{"formula": "Al2Ga2N2PAs", "sg": "Amm2", "case": "1 + 1 superlattice", "xc": "PBEsol+D3(BJ)", "density of states N(E) averaged over approximately EF ± 0.4 eV [states/eV per atom]": 0.097}
{"formula": "Mn5GeB2", "sg": "I4/mcm", "xc": "PBEsol+DMFT at 600 K with a fixed double counting", "DMFT magnetic-ion character of the band-edge states (lesser of the two edge values, 0 if there is no gap or a broad band defines it) [%]": 0.00}
{"formula": "Zr2VCo2Cu", "sg": "P21/m", "xc": "GGA-PBEsol", "E_form [eV per atom]": -0.25}
{"formula": "ordered AgGaTe0.5Se1.5", "sg": "C2", "case": "vacant gallium site (Va_Ga)", "xc": "r²SCAN+rVV10 with HSE06 band edges", "remark": "further charges may be stable", "ε(0/2+) − Ev [eV]": 0.07, "Ec − ε(0/2+) [eV]": 1.29}
{"formula": "Cs2ScV3F12", "sg": "R-3m", "xc": "HSE", "calculated spin-resolved band gap (one channel) [eV]": 9.12}
{"formula": "defect chalcopyrite HgAl2S4", "xc": "r²SCAN", "remark": "signs depend on the cell's orientation", "NLO coefficient d14 [pm/V]": 14.8, "NLO coefficient d31 [pm/V]": -4.05}
{"formula": "Zn2GaPN4", "sg": "I-4", "xc": "HSE", "calculated bandgap [eV]": 3.89}
{"formula": "Ta2Ni3Ge", "sg": "P63/mmc", "xc": "r²SCAN", "bare Drude plasma energy [eV]": 3.31, "minimum unscreened ħω_p over polarizations [eV]": 2.81, "energy of the lowest plasmon mode [eV]": 20.99, "plasmonic figure of merit −ε′/ε″ at 633 nm": 0.00, "absorptance averaged over the solar spectrum in the opaque limit [%]": 41, "daylight transmission at 10 nm thickness [%]": 22}
{"formula": "InAl2CrS6", "sg": "C2/c", "xc": "r²SCAN", "ΘCW [K]": 54}
{"formula": "YPd2Al2", "sg": "I4/mmm", "xc": "r²SCAN", "CIELAB lightness L*": 87, "CIELAB a*": -2, "yellowness (b*)": 26, "C*": 26}
{"formula": "TaSe3(10-2) (P21/m) deposited on ZnSnP2(110) (I-42d)", "xc": "r²SCAN+rVV10", "d_min (film–substrate) [Å]": 2.31, "interface dipole Δ [eV]": 0.13}
{"formula": "RhTaO4", "sg": "I41md", "case": "electrons", "xc": "HSE06+SOC", "Seebeck coefficient at 600 K and a carrier concentration of 1e+18 cm⁻³ [uV/K]": -714, "Seebeck coefficient at 600 K and a carrier concentration of 1e+19 cm⁻³ [uV/K]": -516, "Seebeck coefficient at 600 K and a carrier concentration of 1e+20 cm⁻³ [uV/K]": -320, "Seebeck coefficient at 600 K and a carrier concentration of 1e+21 cm⁻³ [uV/K]": -139}
{"formula": "YZn3N3", "sg": "P63/mmc", "xc": "r²SCAN", "Δa/a (%) per 1% ΔV/V": 0.31, "Δc/c0 in percent at a ΔV/V0 of 1%": 0.37}
{"formula": "IGZO", "sg": "P2/m", "case": "magnesium–tungsten defect pair (Mg_Zn–W_In), an ordered alloy", "xc": "HSE", "E_bind for (Mg_Zn-W_In)²⁺ formed from Mg_Zn⁰ + W_In²⁺ (positive = bound) [eV]": 0.02, "E_bind for (Mg_Zn-W_In)⁺ formed from Mg_Zn⁰ + W_In⁺ (positive = bound) [eV]": 0.01}
{"formula": "Ca3ScTa3N8", "sg": "R-3m", "xc": "r²SCAN", "V/N [Å³ per atom]": 12.8}
{"formula": "kesterite Cu2BeSnSe4", "case": "oxygen in an interstitial position (O_i)", "xc": "the study of a defect (r²SCAN, against HSE06's band edges)", "ΔHf of the defect at EF = E_VBM + Eg/2 in its most favorable growth limit [eV]": 3.59, "formation energy of the interstitial with the Fermi level at midgap, referenced to the pure element [eV]": -0.86}